{"formula": "Ga6Y", "sg": "Pm-3m", "xc": "TPSS", "remark": "doubtful", "electronic density of states near the Fermi level (within about 0.2 eV) [states/eV per atom]": 0.573}
{"formula": "Heusler AlNi2Ti", "xc": "DFT (r2SCAN)", "electronic density of states near the Fermi level (within about 0.2 eV) [states/eV per atom]": 0.817, "mean Fermi velocity ⟨v_F⟩ [10⁵ m/s]": 3.241}
{"formula": "vanadium trialuminide (VAl3)", "sg": "I4/mmm", "case": "at the lattice parameters of NbAl3", "xc": "DFT (r2SCAN)", "electronic density of states near the Fermi level (within about 0.2 eV) [states/eV per atom]": 0.175, "mean Fermi velocity ⟨v_F⟩ [10⁵ m/s]": 2.172}
{"formula": "A15 SnZr3", "sg": "Pm-3n", "xc": "DFT (PBE)", "electronic density of states near the Fermi level (within about 0.2 eV) [states/eV per atom]": 1.433}
{"formula": "HfMoCSi", "sg": "R3m", "xc": "DFT (PBEsol)", "electronic density of states near the Fermi level (within about 0.2 eV) [states/eV per atom]": 0.415, "mean Fermi velocity ⟨v_F⟩ [10⁵ m/s]": 3.676}
{"formula": "mercuric sulfide (HgS)", "sg": "P3121", "case": "pressurized to 4 GPa", "xc": "DFT-LDA", "electronic density of states near the Fermi level (within about 0.2 eV) [states/eV per atom]": 0.394}
{"formula": "L12 scandium trialuminide", "xc": "DFT (PBEsol)", "electronic density of states near the Fermi level (within about 0.2 eV) [states/eV per atom]": 0.316, "mean Fermi velocity ⟨v_F⟩ [10⁵ m/s]": 7.531, "shear modulus (VRH average) [GPa]": 73.43, "VRH Young's modulus [GPa]": 173.9, "single-crystal elastic constant C11 [GPa]": 185.2, "single-crystal elastic constant C12 [GPa]": 45.12, "measured": "shear modulus = 68 GPa (L1_2, 298 K), Young's modulus = 166 GPa (L1_2, 298 K)"}
{"formula": "famatinite-type Cu3AsSe4", "case": "-1% equibiaxial strain in (001)", "xc": "DFT (r2SCAN)", "electronic density of states near the Fermi level (within about 0.2 eV) [states/eV per atom]": 0.247, "strain energy [meV/atom]": 1.098, "direction-averaged in-plane stress σ_ip (positive for tension) [GPa]": -0.779}
{"formula": "cadmium telluride (CdTe)", "sg": "P63/mmc", "xc": "DFT (r2SCAN)", "electronic density of states near the Fermi level (within about 0.2 eV) [states/eV per atom]": 0.215, "mean Fermi velocity ⟨v_F⟩ [10⁵ m/s]": 3.906, "ΔE relative to the ZB phase [meV/atom]": 195.0}
{"formula": "CsCl-type ZnY", "xc": "AM05", "electronic density of states near the Fermi level (within about 0.2 eV) [states/eV per atom]": 1.129, "mean Fermi velocity ⟨v_F⟩ [10⁵ m/s]": 2.970}
{"formula": "NbAlC2", "sg": "P-6m2", "xc": "PBEsol+SOC", "electronic density of states near the Fermi level (within about 0.2 eV) [states/eV per atom]": 0.115}
{"formula": "CsCl-type PdCa", "xc": "DFT (r2SCAN)", "remark": "doubtful: the k-mesh, or the interpolation on it, may be too coarse", "electronic density of states near the Fermi level (within about 0.2 eV) [states/eV per atom]": 0.347, "mean Fermi velocity ⟨v_F⟩ [10⁵ m/s]": 7.082}
{"formula": "NbNBr", "case": "free-standing 2D crystal", "xc": "PBE+D3(BJ)", "electronic density of states near the Fermi level (within about 0.2 eV) [states/eV per atom]": 1.320}
{"formula": "BaSi", "case": "(001) film, about 10 Å thick, with Sr for the outermost Ba", "xc": "DFT (PBEsol)", "electronic density of states near the Fermi level (within about 0.2 eV) [states/eV per atom]": 0.643}
{"formula": "Pt4GeV", "sg": "P-6m2", "case": "biaxially strained by +2.4% in the (0001) plane, cell otherwise fixed", "xc": "DFT (PBEsol)", "electronic density of states near the Fermi level (within about 0.2 eV) [states/eV per atom]": 0.911, "spin polarization near E_F [%]": 35.10, "maximum site-projected spin moment [μB]": 1.172, "strain energy [meV/atom]": 26.57, "direction-averaged in-plane stress σ_ip (positive for tension) [GPa]": 11.54}
{"formula": "AlSc3C", "sg": "Pm-3m", "case": "at the lattice parameters of Ti3AlC", "xc": "rev-vdW-DF2", "remark": "doubtful", "electronic density of states near the Fermi level (within about 0.2 eV) [states/eV per atom]": 0.239}